First-principles data

Formula  Symmetry  Method  Result
La$_{2}$AsTe  P4/mmm  r2SCAN meta-GGA  lattice parameter a 4.491 Å; unit-cell parameter c 6.340 Å; crystal density 6.239 g cm⁻³; average nearest-neighbour interatomic distance 3.170 Å
PtMo$_{4}$Nb$_{5}$  P4/mmm  r2SCAN meta-GGA  absorption cross section per particle volume (C$_{abs}$/V) for a small sphere immersed in water, 400 to 700 nm 11 μm²/μm³; absorption cross section per particle volume (C$_{abs}$/V) for a small sphere immersed in water, 700 to 1350 nm 2.9 μm²/μm³
SnSbF$_{5}$  Pbcm  HSE06 hybrid DFT  calculated energy band gap 5.27 eV
InPt$_{3}$B  R$\bar{3}$m  r2SCAN meta-GGA  electron occupation of the 5d subshell per platinum atom 8.9; band center ε_5d − E$_{F}$ of occupied Pt states -3.84 eV; electron occupation of the 5s subshell per indium atom 1.2; band center ε_5s − E$_{F}$ of occupied In states -6.12 eV; electron occupation of the 5p subshell per indium atom 2.0; band center ε_5p − E$_{F}$ of occupied In states -4.20 eV